{"compound": "SrLaRh", "space_group": "Cmcm, #63", "method": "GGA-PBEsol", "energy of formation [eV/atom]": -0.42}
{"compound": "AlInB2Sb3As", "space_group": "Cm", "method": "r2SCAN+rVV10", "energy of formation [eV/atom]": 0.21}